Calculated properties

crystal, space group, functional, largest Pockels coefficient [pm/V], largest n3r [pm/V], largest n3r over the permittivity along the field [pm/V]
HgMgS₂, "Pmc2₁, no. 26", r2SCAN, 6.51, 84.3, 7.00
Ag₃PSe₄, "Pmn2₁, no. 31", r2SCAN, 3.49, 82.9, 7.00
Ca2InAlS5, Cmc21, r2SCAN, 2.60, 33.6, 1.93
AsGaO₃, "Cm, no. 8", r2SCAN, 3.58, 26.5, 3.02
N₄WZn₃, "I4̄2m, no. 121", r2SCAN, 3.21, 52.8, 4.18
3R-MoS2, R3m, r2SCAN and r2SCAN+rVV10, 1.47, 21.2, 3.56
W3Te2Se4, P-6m2, r2SCAN and r2SCAN+rVV10, 0.32, 20.0, 1.28
SSe₂, "C2, no. 5", r2SCAN and r2SCAN+rVV10, 14.4, 258, 34.9